Calculated properties

At the r²SCAN level, La2NbVO6 in P21/c shows a cell volume V of 258.0 Å³, a number of atoms in the cell of 20 and a volume per atom of 12.90 Å³.
According to MACE-MPA-0 (machine-learned potential), HgMg3S2Te2 in #156 has a cell volume V of 234.9 Å³ and a number of formula units Z of 1.
At the GGA-PBEsol level, WO3 in #129 shows a cell volume V of 111.5 Å³, a number of atoms in the cell of 8 and a volume per atom of 13.94 Å³.
According to GGA-PBEsol, B3AlP2As2 in Cm has a cell volume V (16 atoms) of 233.4 Å³ and a volume per atom of 14.59 Å³.
At the r²SCAN level, ScBP2 in #164 shows a cell volume V (Z = 2) of 121.0 Å³.
According to r²SCAN, Sc8Ti13C19 in #143 has a cell volume V (Z = 1) of 469.2 Å³ and a volume per atom of 11.73 Å³.
At the HSE level, LiB3O5 in #1 shows a cell volume V of 72.72 Å³, a number of formula units Z of 1 and a volume per atom of 8.080 Å³.
According to GGA-PBEsol, tetragonal Fe2B has a cell volume V (Z = 4) of 103.8 Å³.